Calculated properties

Task: estimate the r2SCAN+rVV10 with HSE06 band edges result for a cubic MgSe(100)/tetragonal BaTiO₃(100) stack, lattice match 3.
Answer: valence band step from BaTiO₃ to MgSe 2.32 eV and conduction band step from BaTiO₃ to MgSe 1.57 eV

Q: What does r2SCAN+rVV10 give for CsYGeS₄ in P2₁/m?
A: The atomic volume is 27.1 A^3/atom.

Q: What does r2SCAN+U give for Mn₂Si(P₂O₇)₂ in C2/c?
A: The average spin moment per Mn atom including induced moments is 5 Bohr magnetons.

Task: estimate the r²SCAN result for LaAuAl₄Ge₂ in R3̄m.
Answer: shear modulus 52.1 GPa, modulus of elasticity 131 GPa, Poisson ratio 0.25, density 5.87 g/cm3, bulk modulus (K) 88.4 GPa and universal elastic anisotropy index 0.31